Calculations on Ba3ScNbO6Br (space group P4/nmm) with r2SCAN+rVV10 (remark: the magnetic order is undecided) yield a total magnetic moment per formula unit of 0.00 μB.

With r2SCAN+rVV10, we obtain for HgBH3Te (space group No. 62) a total magnetic moment per formula unit of 0.00 μB.

Calculations on RaPdHgIn2 (space group No. 107) with r2SCAN+rVV10 yield a total magnetic moment per formula unit of 0.00 μB.

With PBE+U, we obtain for K2Cr2Ga2O7 (space group P-3m1) a total magnetic moment per formula unit of 0.00 μB.

With DFT (LDA), we obtain for CoIrPt2Cu2 (space group C2/m) (remark: another spin order may be lower) a total magnetic moment per formula unit of 2.42 μB.

With DFT-r2SCAN, we obtain for Y2MgNi2 (space group P4/mbm) a total magnetic moment per formula unit of 0.00 μB.

With DFT-r2SCAN, we obtain for V2Cr2O3F9 (space group No. 5) (remark: another spin order may be lower) a total magnetic moment per formula unit of 6.99 μB.

Calculations on TaFe4Cu (space group No. 216) with DFT-r2SCAN yield a total magnetic moment per formula unit of 7.6 μB.

Calculations on KSr3Ir6O19 (space group No. 146) with DFT-r2SCAN yield a total magnetic moment per formula unit of 0.00 μB.

Calculations on InCdCrBr6 (space group P312) with DFT-r2SCAN (remark: another spin order may be lower) yield a total magnetic moment per formula unit of 3.00 μB.

Calculations on Cu3Fe2VO6 (space group No. 164) with DFT-r2SCAN yield a total magnetic moment per formula unit of 0.00 μB.

With DFT-PBEsol, we obtain for Ta2Ni3Rh3 (space group No. 47) a total magnetic moment per formula unit of 0.00 μB.

Calculations on InAl2P3 (space group No. 36) with r2SCAN+rVV10 yield a total magnetic moment per formula unit of 0.00 μB.

With DFT-r2SCAN, we obtain for Ti2PdAuAl2 (space group No. 187) a total magnetic moment per formula unit of 1.85 μB.

Calculations on CsCl-type GdAg with LAK (remark: other calculations of this phase find no net moment) yield a total magnetic moment per formula unit of 7.44 μB.

With r2SCAN+SOC, we obtain for K2BaMnV2O8 (space group No. 164) a total magnetic moment per formula unit of 5.00 μB.

Calculations on Ca5Ni2O9 (space group No. 150) with r2SCAN+U+rVV10 yield a total magnetic moment per formula unit of 0.00 μB.

With DFT-r2SCAN, we obtain for CaAgSi2 (space group No. 63) a total magnetic moment per formula unit of 0.00 μB.

Calculations on Ti2InN MAX phase with DFT-r2SCAN yield a total magnetic moment per formula unit of 0.00 μB.

Calculations on Ba2HgO3 (space group No. 187) with r2SCAN+rVV10 yield a total magnetic moment per formula unit of 0.00 μB.

With DFT-r2SCAN, we obtain for Li3FeN2 (space group No. 6) a total magnetic moment per formula unit of 0.00 μB.

Calculations on Ti2HgO (space group P-3m1) with DFT-r2SCAN (remark: the magnetic order is undecided) yield a total magnetic moment per formula unit of 0.11 μB.

Calculations on CoNbF6 (space group No. 225) with DFT-PBE yield a total magnetic moment per formula unit of 2.0 μB.

With r2SCAN+D4, we obtain for P4S10 (space group No. 146) a total magnetic moment per formula unit of 0.00 μB.

With DFT-r2SCAN, we obtain for Ti5Cu2Ga5 (space group No. 12) a total magnetic moment per formula unit of 0.00 μB.

Calculations on FeInTh2AsO5 (space group No. 11) with DFT-r2SCAN yield a total magnetic moment per formula unit of 0.00 μB.

Calculations on Mg4HgCd4S9 (space group No. 156) with DFT-r2SCAN yield a total magnetic moment per formula unit of 0.00 μB.

Calculations on Hf3CrC2N2 (space group No. 99) with DFT-PBE (remark: another spin order may be lower) yield a total magnetic moment per formula unit of 2.77 μB.

Calculations on Mn3SiC (space group No. 63) with DFT-r2SCAN yield a total magnetic moment per formula unit of 7.37 μB.

Calculations on RbNaZnP2O7 (space group No. 14) with DFT-r2SCAN yield a total magnetic moment per formula unit of 0.00 μB.

Calculations on Fe3As (space group No. 194) with r2SCAN+SOC yield a total magnetic moment per formula unit of 8.12 μB.

Calculations on NiPd3 (space group No. 194) with DFT-r2SCAN yield a total magnetic moment per formula unit of 2.11 μB.